DFT results

formula	space group	system	method	remark	static dielectric constant ε0
Sr2SnO4	Pbam	-	r2SCAN+D3(BJ)-ATM	-	11.5
MgCd2BeSSe3	Pm, monoclinic	-	GGA-PBEsol	doubtful	10.5
YNbO4	P2/c, monoclinic	-	GGA-PBEsol	-	17.3
ordered Rb0.5Na3.5CoO3	C2/m, monoclinic	-	r2SCAN and HSE06	-	9.6
BaSr2Tl3S3Cl3	Cm	+1% biaxial strain in the (001) plane	GGA-PBEsol	-	10.7
Mg3BeSTe3	R3m, rhombohedral	-	GGA-PBEsol	-	8.5
ordered Mg0.5Zn0.5Te	Pmc2_1, orthorhombic	under biaxial strain of +1.2% in the (100) plane	GGA-PBEsol	-	9.7
BaLaAgS3	Cmcm, orthorhombic	-	GGA-PBEsol	-	15.7
Cu2SiS3	Cmc2_1, orthorhombic	+2% [100] uniaxial strain, lateral dimensions fixed	GGA-PBEsol	-	10.9
Sr2SnS4	Ama2, orthorhombic	-	r2SCAN and r2SCAN+rVV10	-	10.7
Cs3AuO	P6_3/mmc, hexagonal	-	r2SCAN and r2SCAN+rVV10	-	9.9
YWN3	Pmc21	-	r2SCAN meta-GGA	-	23.0